DFT results

[r²SCAN] KBa2BiO [Cmcm]: wavenumber of the most intense Raman band in the region above 50 cm⁻¹ = 170 cm⁻¹, absolute Raman efficiency of the dominant line at wavenumbers greater than 50 cm⁻¹ = 482.4 10⁻⁹ per cm and steradian, Raman efficiency summed over all non-longitudinal modes above 50 cm⁻¹ = 1123.4 10⁻⁹ per cm and steradian, area of the most intense Raman band as a percentage of the total spectral area = 43 %, highest zone-centre vibrational wavenumber excluding the longitudinal-optical (LO) shift = 376 cm⁻¹